Simulation summary

Crystal, Symmetry, Functional, Result
C4H4BrCsN2O3, No. 14, r2SCAN+rVV10, mean on site force constant (Cs) 34 N/m; mean on site force constant (C) 870 N/m; mean on site force constant (O) 468 N/m; mean on site force constant (N) 800 N/m; mean on site force constant (H) 227 N/m; mean on site force constant (Br) 33 N/m
TcRbF8, No. 129, r2SCAN meta-GGA, mean on site force constant (Rb) 28 N/m; mean on site force constant (Tc) 847 N/m; mean on site force constant (F) 174 N/m
K4FrH5, No. 12, r2SCAN+rVV10, mean on site force constant (Fr) 28 N/m; mean on site force constant (K) 27 N/m; mean on site force constant (H) 21 N/m
V2Gd5O12, No. 5, r2SCAN+U, mean on site force constant (Gd) 223 N/m; mean on site force constant (V) 417 N/m; mean on site force constant (O) 184 N/m
AlNa3K6Sb4, No. 194, r2SCAN+rVV10, mean on site force constant (K) 26 N/m; mean on site force constant (Na) 25 N/m; mean on site force constant (Al) 119 N/m; mean on site force constant (Sb) 64 N/m
NaBS2O8, No. 13, r2SCAN meta-GGA, mean on site force constant (Na) 38 N/m; mean on site force constant (B) 482 N/m; mean on site force constant (S) 1295 N/m; mean on site force constant (O) 421 N/m
LiH2C5O4, No. 2, r2SCAN meta-GGA, mean on site force constant (Li) 77 N/m; mean on site force constant (H) 209 N/m; mean on site force constant (C) 805 N/m; mean on site force constant (O) 469 N/m
zircon gadolinium vanadate, -, r2SCAN meta-GGA, mean on site force constant (Gd) 205 N/m; mean on site force constant (V) 813 N/m; mean on site force constant (O) 239 N/m
Li2FeF5, C2/c, r2SCAN+U, mean on site force constant (Li) 55 N/m; mean on site force constant (Fe) 350 N/m; mean on site force constant (F) 118 N/m
Na2PtF6 (sodium hexafluoroplatinate), No. 150, r2SCAN meta-GGA, mean on site force constant (Na) 57 N/m; mean on site force constant (Pt) 875 N/m; mean on site force constant (F) 152 N/m
Ta4Ti2Ba7O21, No. 166, r2SCAN meta-GGA, mean on site force constant (Ba) 118 N/m; mean on site force constant (Ti) 365 N/m; mean on site force constant (Ta) 549 N/m; mean on site force constant (O) 191 N/m
AgMg3C4O12, No. 5, r2SCAN meta-GGA, mean on site force constant (Ag) 105 N/m; mean on site force constant (Mg) 155 N/m; mean on site force constant (C) 890 N/m; mean on site force constant (O) 407 N/m
HfBa2O2S2, No. 139, r2SCAN meta-GGA, mean on site force constant (Ba) 104 N/m; mean on site force constant (Hf) 233 N/m; mean on site force constant (O) 120 N/m; mean on site force constant (S) 111 N/m
TiSc2CaO6, No. 146, r2SCAN meta-GGA, mean on site force constant (Ca) 159 N/m; mean on site force constant (Sc) 255 N/m; mean on site force constant (Ti) 328 N/m; mean on site force constant (O) 189 N/m
Bi6SeO12, No. 148, r2SCAN meta-GGA, mean on site force constant (Bi) 199 N/m; mean on site force constant (Se) 466 N/m; mean on site force constant (O) 145 N/m
Ca2SiS4, Pnma, r2SCAN meta-GGA, mean on site force constant (Ca) 85 N/m; mean on site force constant (Si) 306 N/m; mean on site force constant (S) 136 N/m